DFT results

| Formula | Space group | Method | Remark | Result |
|---|---|---|---|---|
| MgFeC2O6 | P-1, No. 2 | r2SCAN+U | - | rms atomic displacement of magnesium per Cartesian direction at 298 K 0.078 angstrom; rms atomic displacement of iron per Cartesian direction at 298 K 0.076 angstrom; rms atomic displacement of carbon per Cartesian direction at 298 K 0.073 angstrom; rms atomic displacement of oxygen per Cartesian direction at 298 K 0.085 angstrom |
| Sr2PdAl | R3m | hybrid DFT (HSE06) | doubtful: it includes the strain energy of another functional's geometry | E_f -0.53 eV per atom |